DFT results

compound & space group & theory & remark & magnetic moment [μB/formula unit] \\
\hline
OY$_4$ & Pm$\bar{3}$m & r²SCAN & - & 0.00 \\
B$_{15}$Cu$_{16}$PS$_{16}$Se$_{16}$ & P1 & r2SCANh & - & 0.00 \\
Na$_2$NiO$_6$Ru & P2$_1$/c & r2SCAN+U & - & 0.00 \\
BaCdO$_6$Si$_2$ & C2/c & r²SCAN & - & 0.00 \\
Au$_3$Hf$_4$Os$_4$Ti$_2$ & I4/mmm & r²SCAN & - & 0.00 \\
Co$_2$Fe$_5$Ni$_5$ & C2/m & PBEsol & another spin order may be lower & 19.18 \\
La$_4$MgMo$_2$O$_{12}$ & C2/m & r2SCAN+U & - & 0.00 \\
As$_{12}$Fe$_4$Mg & Im$\bar{3}$ & r²SCAN & - & 0.00 \\
CuFe2VS4 & P-42m & r²SCAN & - & 0.00 \\
HfTa4C5 & C2/m & r²SCAN & - & 0.00 \\
LiV2O5F & Cm & r2SCAN+rVV10 & - & 0.00 \\
BFe$_3$Ga$_2$Ir$_3$ & Fmm2 & r2SCAN+rVV10 & - & 8.59 \\
Mn3N & P6322 & r²SCAN & - & 0.00 \\
CoO$_6$V$_3$ & P1 & r2SCAN+U & - & 2.0 \\
Gd2B3C2 & Cmmm & r²SCAN & other calculations of this phase find no net moment & 14.43 \\
Mg4HgS5 & R3m & r²SCAN & - & 0.00 \\
Ag$_3$B$_2$ & P4/mmm & r²SCAN & - & 0.00 \\
cubic SRO & - & PBEsol & - & 1.42 \\
CoInSn$_2$ & C2/m & r²SCAN & - & 0.00 \\
GaIr$_2$V & Fm$\bar{3}$m & r²SCAN & other calculations of this phase find no net moment & 1.99 \\
monoclinic LiO$_2$Y & - & HSE06 & - & 0.00 \\
BLuMnO$_5$ & P$\bar{1}$ & r2SCAN+U & - & 0.00 \\
Rb2UOCl5 & I4mm & r2SCAN+U & - & 1.00 \\
LaScZn$_4$ & P6/mmm & r²SCAN & - & 0.00 \\